DFT results

Q: What does r2SCAN give for Al₂Ti₇O₁₅ in C2/m (remark: the magnetic order is undecided)?
A: The largest local moment is 0.40 μB, the μ_0M_s is 0.15 T, the Fermi-level spin polarization magnitude is 89 % and the ferromagnetic stabilization energy relative to the lowest competing magnetic order is 2 meV per magnetic atom.

Q: What does r²SCAN+U give for NiNb2O6 in P42/mnm?
A: The largest local moment is 1.70 μB, the μ_0M_s is 0.00 T and the ferromagnetic stabilization energy relative to the lowest competing magnetic order is -4 meV per magnetic atom.

Task: estimate the r2SCAN result for GdZr₆NbO₁₆ in P1 (remark: the magnetic order is undecided).
Answer: largest local moment 6.84 μB, μ_0M_s 0.28 T and ferromagnetic stabilization energy relative to the lowest competing magnetic order 0.0 meV per magnetic atom

Q: What does r²SCAN+rVV10 give for MgZnNiPtS₄ in P4₂mc?
A: The largest local moment is 1.21 μB, the μ_0M_s is 0.00 T and the ferromagnetic stabilization energy relative to the lowest competing magnetic order is -84 meV per magnetic atom.

Task: estimate the r²SCAN+rVV10 result for Na2OsF7 in P-1 (remark: the magnetic order is undecided).
Answer: largest local moment 1.42 μB, μ_0M_s 0.08 T and ferromagnetic stabilization energy relative to the lowest competing magnetic order 0.0 meV per magnetic atom

Q: What does r²SCAN+rVV10 give for Nb₇O₁₂F₉ in R3 (remark: the magnetic order is undecided)?
A: The largest local moment is 0.16 μB, the μ_0M_s is 0.00 T, the Fermi-level spin polarization magnitude is 0.00 % and the ferromagnetic stabilization energy relative to the lowest competing magnetic order is -3 meV per magnetic atom.

Task: estimate the r2SCAN result for ScIrO₄ in P2/c.
Answer: largest local moment 0.70 μB, μ_0M_s 0.00 T, Fermi-level spin polarization magnitude 0.00 % and ferromagnetic stabilization energy relative to the lowest competing magnetic order -25 meV per magnetic atom

Q: What does r2SCAN give for LaF in P21/c (remark: the magnetic order is undecided)?
A: The largest local moment is 0.09 μB, the μ_0M_s is 0.00 T and the Fermi-level spin polarization magnitude is 9 %.

Q: What does r²SCAN+rVV10 give for anti-ThCr2Si2-type Ce₂BiO₂?
A: The largest local moment is 0.77 μB, the μ_0M_s is 0.00 T and the Fermi-level spin polarization magnitude is 0.00 %.

Task: estimate the r²SCAN+U result for Na₄CuO₃ in Immm.
Answer: largest local moment 0.54 μB, μ_0M_s 0.00 T and ferromagnetic stabilization energy relative to the lowest competing magnetic order -186 meV per magnetic atom

Task: estimate the r²SCAN+rVV10 result for Fe₃CrC₂O₄F₁₂ in Cm.
Answer: largest local moment 4.01 μB, μ_0M_s 0.08 T and ferromagnetic stabilization energy relative to the lowest competing magnetic order -75 meV per magnetic atom

Task: estimate the r2SCAN result for MgFeRuSi in F-43m.
Answer: largest local moment 2.10 μB, μ_0M_s 0.00 T, Fermi-level spin polarization magnitude 0.00 % and ferromagnetic stabilization energy relative to the lowest competing magnetic order -52 meV per magnetic atom

Task: estimate the r2SCAN result for Co₂Rh₃Be₂Al₂ in I4/mmm.
Answer: largest local moment 1.95 μB, μ_0M_s 0.00 T, Fermi-level spin polarization magnitude 0.00 % and ferromagnetic stabilization energy relative to the lowest competing magnetic order -4.2 meV per magnetic atom

Task: estimate the r2SCAN result for HfNbMn4 in P63mc.
Answer: largest local moment 3.12 μB, μ_0M_s 0.00 T and Fermi-level spin polarization magnitude 0.00 %

Q: What does r²SCAN+rVV10 give for PbYMn2Te8 in Pmma?
A: The largest local moment is 4.20 μB, the μ_0M_s is 0.00 T, the Fermi-level spin polarization magnitude is 0.00 % and the ferromagnetic stabilization energy relative to the lowest competing magnetic order is -366 meV per magnetic atom.

Q: What does r²SCAN+rVV10 give for Mn₆As₂Te₃ in Cmme?
A: The largest local moment is 4.17 μB, the μ_0M_s is 0.00 T and the ferromagnetic stabilization energy relative to the lowest competing magnetic order is -411 meV per magnetic atom.